First-principles data

formula  space group  case  observed  theory  remark  net magnetization [μ_B/atom]
Mo₂O₅  No. 85  -  -  r²SCAN+U  -  0.00
RbScW₂O₈  No. 13  -  -  r²SCAN+rVV10  -  0.00
CoNi8CuSn2  P3m1  -  -  HISS  doubtful: the cell isn't fully relaxed  0.56
SrCoIrAs₂  No. 119  -  -  r²SCAN  -  0.00
ZrNiAl  No. 189  -  -  r²SCAN  -  0.00
Ti₃IrCo₂  No. 164  uniaxially strained by +3% along [1-100]  -  GGA-PBEsol  -  0.35
FeAsO₄  No. 5  -  -  GGA-PBEsol  -  0.00
Mn₃CuAl₄  No. 47  -  -  r²SCAN  -  0.00
Ca₂SnS₄  No. 81  -  -  r²SCAN+rVV10  -  0.00
Ba₂MnO₄  No. 139  -  -  r²SCAN+U  -  0.00
C15 GdRh₂  -  -  saturation moment per atom = 2.27 μB (cubic Laves)  r²SCAN+rVV10  -  2.34
SrGaGe  P63/mmc  -  -  r²SCAN  -  0.00
BaOsF6  R-3  -  -  r²SCAN-L  -  0.25
ZnIn(AsO₄)F₂  No. 33  -  -  r²SCAN  -  0.00
MnSnTaS₆  No. 156  -  -  HSE  -  0.34
Sc₂Ru₅GeSi₂  No. 127  -  -  r²SCAN  -  0.00
BiNiSbO₆  No. 102  -  -  r²SCAN+U  -  0.00
BiSiTe₃  No. 162  -  -  optB86b-vdW  -  0.00
Sr₂FeNbO₆ (010) surface  No. 14  11.1 Å thick film  -  r²SCAN+rVV10  not the ground state  0.50
YNi₂C₂  No. 26  -  -  r²SCAN  -  0.00
HoCo₃Cu₂  No. 191  -  -  BEEF-vdW  -  1.28
MoCoGa  No. 216  -  -  r²SCAN+rVV10  -  0.00
HfNb₃Se₂  No. 8  -  -  r²SCAN  -  0.00
Pd₅Pt₂  No. 12  -  -  r²SCAN+rVV10  -  0.39
Cs₂Co₂Mo₃O₁₂  No. 19  -  -  r²SCAN+U  -  0.00
cubic Laves phase NbCr₂  -  -  -  revTPSS  -  0.00
NpIn7  Fm-3m  -  -  r²SCAN  -  0.00
Sc₂MgGe₂  No. 127  -  -  r²SCAN  -  0.00
Mn₂FeAl  No. 216  -  -  LDA  doubtful  0.25
Mg₆RuO₈  No. 225  -  -  r²SCAN  -  0.00
KSr₂Cr₂F₁₁  No. 139  -  -  r²SCAN+U  -  0.00
Rh₂VSn  No. 139  -  -  PBE0  in its own antiferromagnetic order  0.00